Computed values

- RaPtBr3Cl3 [Cm]: PBEsol cell volume V (Z = 2) 460.6 Å³
- ScGeO [No. 129]: vdW-DF3-opt2 cell volume V 85.56 Å³, number of formula units Z 2
- intermetallic Co₃NiAl₄ [No. 146]: MEAM (force field) cell volume V (hexagonal axes) 293.9 Å³, number of formula units Z 3
- Zr2TiPd9 [P4/mmm]: r²SCAN cell volume V (12 atoms) 187.0 Å³
- indium gallium aluminum oxide InGaAl₂O₆ [No. 146]: PET-OMat-S (machine-learned potential) cell volume V (hexagonal axes) 303.7 Å³, number of formula units Z 3
- niobium molybdenum boride NbMoB [No. 69]: PBE cell volume V 311.3 Å³, number of formula units Z 8, volume per atom 12.97 Å³
- HfTi2O6 [P42/mnm]: r²SCAN cell volume V 199.6 Å³, number of formula units Z 2, volume per atom 11.09 Å³
- molybdenum tungsten aluminum oxide MoW₂Al₃O₁₂ [No. 12]: r²SCAN cell volume V 359.7 Å³, number of atoms in the cell 36, volume per atom 9.992 Å³
- Li₄H₁₆As₃PC₄O₁₂ [No. 1]: r2SCAN+D3(BJ) (remark: doubtful: the cell isn't fully relaxed) cell volume V 407.2 Å³, number of formula units Z 1, volume per atom 10.18 Å³
- ScZrAu2 [P4/mmm]: r²SCAN cell volume V 78.88 Å³, number of atoms in the cell 4
- Pb₄TiGe₃O₁₂ [No. 160]: r²SCAN cell volume V (hexagonal axes) 1011 Å³, number of formula units Z 3
- intermetallic Mn₃Rh [No. 51]: r²SCAN cell volume V (Z = 2) 112.5 Å³, volume per atom 14.06 Å³
- potassium ytterbium bromide KYbBr₃ [No. 221]: HSE06 cell volume V (5 atoms) 179.5 Å³
- intermetallic TiW₂Ga₃ [No. 65]: r2SCAN+D3(BJ) cell volume V 180.4 Å³, number of formula units Z 2
- ordered Ge₀.₅Si₃.₅C [No. 160]: PET-MAD-S 1.6 (machine-learned potential) cell volume V (hexagonal axes, 30 atoms) 488.9 Å³, volume per atom 16.30 Å³
- tin germanide SnGe [No. 164]: SCAN cell volume V 230.4 Å³, number of formula units Z 4
- NiIn2 [Fm-3m]: AM05 cell volume V 230.8 Å³, number of formula units Z 4
- chromium germanide Cr₅Ge₃ [No. 140]: MS2 cell volume V 417.9 Å³, number of atoms in the cell 32, volume per atom 13.06 Å³
- pyrochlore Nd₂Zr₂O₇: optB88-vdW cell volume V (Z = 8) 1237 Å³
- ZrV2N [P4/nmm]: PBEsol cell volume V (Z = 2) 101.9 Å³
- rubidium iron oxide Rb₅Fe₃O₆ [No. 122]: PBE+U cell volume V (Z = 4) 1166 Å³
- intermetallic Mg₂NbAu₃ [No. 123]: r²SCAN cell volume V 104.3 Å³, number of formula units Z 1, volume per atom 17.39 Å³
- InBN₂ [No. 164]: PBEsol cell volume V 101.4 Å³, number of formula units Z 2
- cubic ZrO2 [Fm-3m]: r²SCAN cell volume V 131.9 Å³, number of formula units Z 4